Computed values

crystal	symmetry	functional	average Bader charge of Mg [e]	average Bader charge of Cu [e]
Sc$_4$MgCu	P4/mmm, tetragonal	r2SCAN	-0.72	-1.77